Calculated properties

compound; symmetry; case; functional; result
V₅AlC₂; #71; -; r²SCAN; net magnetic moment μ 0.00 μB per atom
Fm-3m HfN(100) on Fm-3m TaN(100); -; -; r2SCAN+rVV10; "W_sep 3.57 J/m²; shortest nearest-neighbour distance across the interface 2.16 angstrom; contact potential difference Φ(HfN) − Φ(TaN) -0.90 eV"
CsYCdSe₃; #63; Cs_Cd; r2SCAN+rVV10 with HSE06 band edges; PL band width W(300 K) for electron capture by the 0 state 0.45 eV
In₂AmTe₄; #66; -; r2SCAN+rVV10; "Te 5s orbital occupancy per atom 1.7; normalized first moment of the occupied Te 5s projected density of states about E_F -11.61 eV; Te 5p orbital occupancy per atom 4.3; normalized first moment of the occupied Te 5p projected density of states about E_F -3.03 eV"